Simulation summary

Within r2SCAN meta-GGA, monoclinic Pd3AgTe [P21/m] is found to have an average interband ε₂ between 800 and 2500 nm of 32.

monoclinic Ta2BeP [P21/m] was studied in r2SCAN meta-GGA, where its average interband ε₂ between 800 and 2500 nm equals 32.

Within r2SCAN meta-GGA, tetragonal YTiRuSi2 [I-4m2] is found to have an average interband ε₂ between 800 and 2500 nm of 28.

Within r2SCAN meta-GGA, cubic BaSr7Nb8O24 [Pm-3m] is found to have an average interband ε₂ between 800 and 2500 nm of 0.26.

tetragonal SmRu2Si2 [I4/mmm] was studied in r2SCAN meta-GGA, where its average interband ε₂ between 800 and 2500 nm equals 21.

Within r2SCAN meta-GGA, monoclinic Hf3Ni2Si4 [C2/m] is found to have an average interband ε₂ between 800 and 2500 nm of 35.

Within r2SCAN+rVV10, monoclinic Hg2USe2 [C2/m] is found to have an average interband ε₂ between 800 and 2500 nm of 5.6.

Within r2SCAN meta-GGA, Nb3BP [Cmcm] is found to have an average interband ε₂ between 800 and 2500 nm of 38.